Q: What does r²SCAN with HSE06 band edges give for Si on the As site (Si_{As}) in monoclinic cobalt diarsenide (4e site at (0.16, 0.13, 0.83), most favorable growth conditions for the defect)?
A: The formation energy (EF = Eg/2) is 1.09 eV.